PET-OMat-S (machine-learned potential) predicts that IrPtSi2 in #26 has a unit cell volume of 119.2 Å³ and a number of formula units Z of 2.

r2SCAN meta-GGA predicts that VNi27Si26 in Pm-3m has a unit cell volume of 594.0 Å³ and a number of formula units Z of 1.

r2SCAN meta-GGA gives AgBiO2 in #166 a unit cell volume (hexagonal axes, 12 atoms) of 220.5 Å³.

GGA-PBEsol gives rock salt ScN in #225 a unit cell volume of 89.02 Å³ and a number of formula units Z of 4.

r2SCAN meta-GGA gives RuOsAl2 in Fm-3m a unit cell volume of 213.9 Å³ and a number of formula units Z of 4.

r2SCAN meta-GGA predicts that Sc2GaAs in #63 has a unit cell volume of 326.1 Å³, a number of formula units Z of 4 and a volume per atom of 20.38 Å³.

r2SCAN meta-GGA predicts that CaPbF6 in #225 has a unit cell volume of 641.0 Å³ and a number of atoms in the cell of 32.

r2SCAN meta-GGA gives ScPdGa in #194 a unit cell volume (6 atoms) of 102.5 Å³.

r2SCAN meta-GGA gives CaAgZn in #12 a unit cell volume (Z = 4) of 262.0 Å³.

rev-vdW-DF2 predicts that SbAsSe4 in P-1 has a unit cell volume (Z = 2) of 321.5 Å³.

GGA-PBE gives Nb4BPO2 in #164 a unit cell volume (8 atoms) of 102.4 Å³ and a volume per atom of 12.80 Å³.

PET-OMAD-S (machine-learned potential) predicts that Zr2V3Ir in P63/mmc has a unit cell volume of 191.3 Å³, a number of atoms in the cell of 12 and a volume per atom of 15.94 Å³.